First-principles data

At the r²SCAN+rVV10 level, Au1 Sn1 Te2 Tl1 (P2/c, monoclinic) shows an interband ε2 (3 eV) of 16 and an interband ε2 (5 eV) of 6.8. According to DFT-r2SCAN, Cu5 Ga2 Zn1 (I4/mmm, tetragonal) has an interband ε2 (3 eV) of 11 and an interband ε2 (5 eV) of 7.2. According to DFT-r2SCAN, Al1 Cu4 Zn5 (C2/m, monoclinic) has an interband ε2 (3 eV) of 11 and an interband ε2 (5 eV) of 5.1. According to DFT-r2SCAN, Cu1 Ga1 Rh2 (Fm-3m, cubic) has an interband ε2 (0.5 eV) of 27, an interband ε2 (0.75 eV) of 34, an interband ε2 (1 eV) of 24, an interband ε2 (1.25 eV) of 17, an interband ε2 (1.5 eV) of 16 and an interband ε2 (2 eV) of 18. At the DFT-r2SCAN level, Ti8RhCu3 (P4/mmm) shows an interband ε2 (0.5 eV) of 68, an interband ε2 (0.75 eV) of 47, an interband ε2 (1 eV) of 44, an interband ε2 (1.25 eV) of 36, an interband ε2 (1.5 eV) of 31 and an interband ε2 (2 eV) of 28. At the DFT-r2SCAN level, Al3 Ca1 Pd2 (P6/mmm, hexagonal) shows an interband ε2 (3 eV) of 7.1 and an interband ε2 (5 eV) of 6.0. At the DFT-r2SCAN level, ScZrZn4 (F-43m) shows an interband ε2 (3 eV) of 9.2 and an interband ε2 (5 eV) of 9.6. At the DFT-r2SCAN level, B1 Hf4 In2 N1 (P-3m1, trigonal) shows an interband ε2 (0.5 eV) of 32, an interband ε2 (0.75 eV) of 27, an interband ε2 (1 eV) of 23, an interband ε2 (1.25 eV) of 27, an interband ε2 (1.5 eV) of 27 and an interband ε2 (2 eV) of 19. At the DFT-r2SCAN level, Au4 Ge1 Sr5 (P4/mmm, tetragonal) shows an interband ε2 (3 eV) of 6.9 and an interband ε2 (5 eV) of 4.5. According to DFT-r2SCAN, In2 Pt9 Zn1 (P4/mmm, tetragonal) has an interband ε2 (3 eV) of 14 and an interband ε2 (5 eV) of 6.8. At the DFT-r2SCAN level, Ru1 Ta3 (Pm-3n, cubic) shows an interband ε2 (0.5 eV) of 65, an interband ε2 (0.75 eV) of 63, an interband ε2 (1 eV) of 49, an interband ε2 (1.25 eV) of 34, an interband ε2 (1.5 eV) of 38 and an interband ε2 (2 eV) of 40. According to DFT-r2SCAN, Ca2 Ga3 Mg1 Rh4 (P-4m2, tetragonal) has an interband ε2 (0.5 eV) of 86, an interband ε2 (0.75 eV) of 60, an interband ε2 (1 eV) of 37, an interband ε2 (1.25 eV) of 28, an interband ε2 (1.5 eV) of 24 and an interband ε2 (2 eV) of 18.